Calculated properties

Within r2SCAN, against HSE06's band edges, the Pt_{Bi} defect in Bi3ScO6 in R-3, No. 148 is found to have a defect's donor level, below the conduction-band bottom of 2.27 eV, a defect's acceptor level, above the valence-band top of 1.19 eV and a defect's deepest level, from the nearer band edge of 1.54 eV.
The Mn_{Pt} defect in Zr3Pt3Sb4 in I-43d, No. 220 was studied in r2SCAN, against HSE06's band edges, where its defect's donor level, below the conduction-band bottom equals 0.79 eV, its defect's acceptor level, above the valence-band top equals 0.39 eV, its peak of the defect's emission equals 0.61 eV and its defect's classical barrier to capture equals 0.95 eV.
Within r2SCAN, against HSE06's band edges, the H_{i} defect in Cu2ZnHfTe4 in I-4, No. 82 is found to have a defect's donor level, below the conduction-band bottom of 0.86 eV, a defect's acceptor level, above the valence-band top of 0.58 eV, a defect's deepest level, from the nearer band edge of 0.58 eV and a formation energy of interstitial H⁺ at the valence-band top of 0.98 eV.
The Be_{i} defect in Hg3CdSe4 in Pmn21, No. 31 was studied in a hydrogen-like model (on r2SCAN's band mass) (remark: a hydrogen-like estimate), where its defect's donor level, below the conduction-band bottom equals 0.00 eV.